Computed values

With DFT-PBEsol, we obtain for Ti2NbPd (space group Fm-3m) a unit cell volume (16 atoms) of 249.2 Å³.

With r²SCAN+U, we obtain for W8Cr7PdSr16O48 (space group #2) a unit cell volume of 983.2 Å³ and a number of formula units Z of 1.

Calculations on SnRu5Sc6 (space group #71) with DFT-PBEsol yield a unit cell volume of 400.6 Å³ and a number of atoms in the cell of 24.

Calculations on MgBa2Cl6 (space group #189) with PBE0-1/3+SOC yield a unit cell volume (Z = 1) of 228.8 Å³ and a volume per atom of 25.43 Å³.

With MACE-MPA-0 (machine-learned potential), we obtain for PdNiTi4 (space group #123) a unit cell volume of 92.19 Å³ and a number of formula units Z of 1.

Calculations on TaAgSe3 (space group #63) with DFT-r2SCAN yield a unit cell volume (20 atoms) of 427.6 Å³ and a volume per atom of 21.38 Å³.

With Tersoff (force field), we obtain for diamond cubic Si a unit cell volume (8 atoms) of 160.0 Å³.

With DFT-PBE, we obtain for Bi2O2Se (space group I4/mmm) a unit cell volume of 191.2 Å³ and a number of formula units Z of 2.